cubic RaCd26S27 [Fm-3m, cubic] by r²SCANh → total spin moment per formula unit 0.00 μB
cubic Mg6RuO8 [Fm-3m, cubic] by r²SCAN → total spin moment per formula unit 0.00 μB
orthorhombic Ni2FeOF5 [Pmn2_1, orthorhombic] by r²SCAN+U (remark: the magnetic order is undecided) → net magnetic moment 0.00 μB per formula unit
tetragonal Mg4Zn2As2Te3 [I-4m2, tetragonal] by r²SCAN+rVV10 → magnetic moment 0.00 μB/formula unit
Cu2HgO4 [I41/a] by r²SCAN+U → magnetic moment 0.00 μB per formula unit
orthorhombic GeIrI [Pca2_1, orthorhombic] by GGA-PBE → total magnetic moment 0.00 μB/formula unit
monoclinic Cs2LiAlTe2Br2 [P2/c, monoclinic] by r²SCAN+rVV10 → magnetic moment 0.00 μB per formula unit
hexagonal Na3Sr3GaAs4 [P6_3mc, hexagonal] by r²SCAN → magnetic moment per formula unit 0.00 μB
orthorhombic KGeTe [Cmcm, orthorhombic] by GGA-PBEsol → net moment per formula unit 0.00 μB
Zn2Cr3O8 [C2/m] by LDA (remark: another spin order may be lower) → magnetic moment per formula unit 6.00 μB
B2 CoFe by GGA-PBEsol → net magnetic moment per formula unit 4.51 μB
orthorhombic Sc2MnCuGa4 [Amm2, orthorhombic] by GAM (remark: other calculations of this phase find no net moment) → magnetic moment 2.76 μB per formula unit